Simulation summary

At the r²SCAN+rVV10 level, Sc4BBr6 (Pbam) shows a formation energy relative to the convex hull of 5 meV per atom, a cohesive energy of 4.57 eV per atom, a DOS at E_F of 0.32 per eV per atom, a γ_band of 8.4 mJ/(mol K²) and a ρ_calc of 3.84 g/cm³.

According to DFT (r2SCAN), La3PtGa3 (C2/m) has a formation energy relative to the convex hull of 66 meV per atom, a cohesive energy of 4.56 eV per atom, a DOS at E_F of 0.72 per eV per atom, a γ_band of 11.83 mJ/(mol K²), a ρ_calc of 7.65 g/cm³ and a ΔE_f with SOC of -0.845 eV per atom.

At the DFT (r2SCAN) level, LaMnAl4 (Pmma) shows a formation energy relative to the convex hull of 63 meV per atom, a cohesive energy of 3.95 eV per atom, a DOS at E_F of 0.28 per eV per atom, a γ_band of 3.90 mJ/(mol K²) and a ρ_calc of 4.42 g/cm³.

At the DFT (r2SCAN) level, YPd4Al3 (R-3m) shows a formation energy relative to the convex hull of 47 meV per atom, a cohesive energy of 4.82 eV per atom, a DOS at E_F of 0.32 per eV per atom, a γ_band of 6.08 mJ/(mol K²) and a ρ_calc of 7.41 g/cm³.

At the DFT (r2SCAN) level, PdCuAl3 (Cmc21) shows a formation energy relative to the convex hull of 106 meV per atom, a cohesive energy of 4.17 eV per atom, a DOS at E_F of 0.15 per eV per atom, a γ_band of 1.80 mJ/(mol K²) and a ρ_calc of 5.86 g/cm³.

According to DFT (r2SCAN), ScAg8In2 (C2/m) has a formation energy relative to the convex hull of 64 meV per atom, a cohesive energy of 2.97 eV per atom, a DOS at E_F of 0.35 per eV per atom, a γ_band of 9.0 mJ/(mol K²) and a ρ_calc of 9.32 g/cm³.

At the DFT (r2SCAN) level, Sr3Rh2Sn7 (Cmmm) shows a formation energy relative to the convex hull of 39 meV per atom, a cohesive energy of 3.85 eV per atom, a DOS at E_F of 0.51 per eV per atom, a γ_band of 14.5 mJ/(mol K²), a ρ_calc of 6.77 g/cm³ and a ΔE_f with SOC of -0.591 eV per atom.

According to DFT (r2SCAN), Zr2MnZn (P4/mmm) has a formation energy relative to the convex hull of 94 meV per atom, a cohesive energy of 4.15 eV per atom, a DOS at E_F of 0.92 per eV per atom, a γ_band of 8.72 mJ/(mol K²) and a ρ_calc of 6.73 g/cm³.

At the r²SCAN+rVV10 level, Ag2CuSbTe4 (I-42m) shows a formation energy relative to the convex hull of 78 meV per atom, a cohesive energy of 2.92 eV per atom, a DOS at E_F of 0.32 per eV per atom, a γ_band of 6.08 mJ/(mol K²), a ρ_calc of 6.16 g/cm³ and a ΔE_f with SOC of -0.010 eV per atom.

According to DFT (r2SCAN), L21 HfMnRh2 has a formation energy relative to the convex hull of 0.0 meV per atom, a cohesive energy of 5.95 eV per atom, a DOS at E_F of 0.26 per eV per atom, a γ_band of 2.44 mJ/(mol K²), a ρ_calc of 11.66 g/cm³ and a ΔE_f with SOC of -0.831 eV per atom.

At the DFT (r2SCAN) level, LaPd7P2 (I4/mmm) shows a formation energy relative to the convex hull of 123 meV per atom, a cohesive energy of 4.56 eV per atom, a DOS at E_F of 0.45 per eV per atom, a γ_band of 10.5 mJ/(mol K²) and a ρ_calc of 9.43 g/cm³.

At the DFT (r2SCAN) level, ThCd2 (P6/mmm) shows a formation energy relative to the convex hull of 0.0 meV per atom, a cohesive energy of 2.91 eV per atom, a DOS at E_F of 0.74 per eV per atom, a γ_band of 5.19 mJ/(mol K²), a ρ_calc of 9.95 g/cm³ and a ΔE_f with SOC of -0.212 eV per atom.

At the DFT (r2SCAN) level, LaY5Sc2 (Pbam) shows a formation energy relative to the convex hull of 74 meV per atom, a cohesive energy of 4.00 eV per atom, a DOS at E_F of 1.02 per eV per atom, a γ_band of 19.20 mJ/(mol K²) and a ρ_calc of 4.39 g/cm³.

According to DFT (r2SCAN), ZnSc3N2 (P63/mmc) has a formation energy relative to the convex hull of 97 meV per atom, a cohesive energy of 5.35 eV per atom, a DOS at E_F of 0.50 per eV per atom, a γ_band of 7.08 mJ/(mol K²) and a ρ_calc of 4.42 g/cm³.

At the DFT (r2SCAN) level, ScMg4Pd5 (P4/mmm) shows a formation energy relative to the convex hull of 5 meV per atom, a cohesive energy of 3.90 eV per atom, a DOS at E_F of 0.39 per eV per atom, a γ_band of 9.2 mJ/(mol K²) and a ρ_calc of 6.92 g/cm³.

At the DFT (r2SCAN) level, Hf5TaFe4 (P4/mmm) shows a formation energy relative to the convex hull of 84 meV per atom, a cohesive energy of 5.91 eV per atom, a DOS at E_F of 0.51 per eV per atom, a γ_band of 12.1 mJ/(mol K²), a ρ_calc of 13.14 g/cm³ and a ΔE_f with SOC of -0.083 eV per atom.

At the DFT (r2SCAN) level, CuAu8 (I4/mmm) shows a formation energy relative to the convex hull of 6 meV per atom, a cohesive energy of 3.48 eV per atom, a DOS at E_F of 0.27 per eV per atom, a γ_band of 5.76 mJ/(mol K²), a ρ_calc of 17.86 g/cm³ and a ΔE_f with SOC of -0.014 eV per atom.

According to DFT (r2SCAN), Zr3Zn4 (I4/mmm) has a formation energy relative to the convex hull of 133 meV per atom, a cohesive energy of 3.49 eV per atom, a DOS at E_F of 0.56 per eV per atom, a γ_band of 9.31 mJ/(mol K²) and a ρ_calc of 7.13 g/cm³.

At the DFT (r2SCAN) level, SmCoSb3 (Pbcm) shows a formation energy relative to the convex hull of 67 meV per atom, a DOS at E_F of 0.43 per eV per atom, a γ_band of 5.10 mJ/(mol K²), a ρ_calc of 8.19 g/cm³, a total moment (4f moments not included) of 0.00 μB per formula unit and a ΔE_f with SOC of -0.581 eV per atom.

According to DFT (r2SCAN), AgCuSnSe4 (Imma) has a formation energy relative to the convex hull of 90 meV per atom, a cohesive energy of 3.08 eV per atom, a DOS at E_F of 0.46 per eV per atom, a γ_band of 7.56 mJ/(mol K²), a ρ_calc of 6.13 g/cm³ and a ΔE_f with SOC of -0.198 eV per atom.

According to DFT (r2SCAN), Ba4Sc3UO12 (Im-3m) has a formation energy relative to the convex hull of 50 meV per atom, a cohesive energy of 6.38 eV per atom, a DOS at E_F of 0.67 per eV per atom, a γ_band of 31.8 mJ/(mol K²), a ρ_calc of 6.22 g/cm³ and a ΔE_f with SOC of -3.403 eV per atom.

According to DFT (r2SCAN), Cu2MnSn3S8 (R-3m) has a formation energy relative to the convex hull of 0.0 meV per atom, a cohesive energy of 3.74 eV per atom, a DOS at E_F of 0.009 per eV per atom, a γ_band of 0.3 mJ/(mol K²), a ρ_calc of 4.65 g/cm³ and a ΔE_f with SOC of -0.567 eV per atom.

According to r²SCAN+rVV10, ScHf2Te4 (C2/m) has a formation energy relative to the convex hull of 9 meV per atom, a cohesive energy of 5.01 eV per atom, a DOS at E_F of 0.43 per eV per atom, a γ_band of 7.14 mJ/(mol K²), a ρ_calc of 8.05 g/cm³ and a ΔE_f with SOC of -1.059 eV per atom.

At the DFT (r2SCAN) level, Ti2Pt (I4/mmm) shows a formation energy relative to the convex hull of 53 meV per atom, a cohesive energy of 5.77 eV per atom, a DOS at E_F of 0.52 per eV per atom, a γ_band of 3.66 mJ/(mol K²), a ρ_calc of 10.15 g/cm³ and a ΔE_f with SOC of -0.751 eV per atom.